## BaLa2ZnO5 [I4/mcm]
r²SCAN results
Pugh's ratio B/G: 1.99
speed of longitudinal sound waves: 5.41 km/s
transverse sound velocity: 2.97 km/s
mean sound velocity vm: 3.31 km/s
Debye temperature TD: 396 K
κL,min: 1.0 W/(m K)

## KLaP2Se6 [P2_1/c, monoclinic]
r2SCAN+rVV10 results
energy above the hull (EAH): 0.0 meV atom⁻¹
energy of cohesion: 3.86 eV/atom
crystallographic density Dx: 4.38 g/cm^3

## As2B4C4Ca3Fe2 [C2, monoclinic]
r²SCAN results
crystallographic density Dx: 3.99 g/cm^3
decomposition energy ΔEd (compound minus competing phases): 76 meV atom⁻¹
energy of cohesion: 5.60 eV/atom
density of states at the Fermi level: 0.06 per eV per atom

## nickel iron sulfide Ni4FeS4 [I-42m, tetragonal]
r²SCAN results
B0: 94 GPa

## Sc-Pt-Cu compound Sc2Pt3Cu4 [C2/m, monoclinic]
r²SCAN results
DOS at EF: 0.43 per eV per atom

## Ti-Mo-Ni compound Ti2MoNi [Fm-3m, cubic], at the lattice parameters of Ti2MoAl
GGA-PBEsol results
computed electronic band gap: 0.00 eV

## BaAu2O4 [I41/a], N on O's site, in equilibrium with the phases into which the crystal would decompose
r2SCAN with HSE06 band edges results
E_f(q = +1, EF = E_VBM): 3.00 eV
E_f(q = 0, EF = E_VBM): 3.49 eV
E_f(q = -1, EF = E_VBM): 5.93 eV

## AlGe2O6Tl [I4_1/a, tetragonal]
r²SCAN results
E_form: -2.05 eV/atom

## YMn4S8 [R-3m]
HSE results
computed Eg (one spin channel): 1.68 eV

## strontium osmium oxide Sr2OsO6 [P-3, trigonal]
r²SCAN results
static dielectric constant: 25.5

## EuGaSn [P63/mmc]
r²SCAN results
remark: may be too low, without LO-TO splitting
ω_max: 198 cm^-1

## barium tin antimonide BaSn3Sb2 [C2/m, monoclinic]
HSE results
computed electronic band gap: 0.00 eV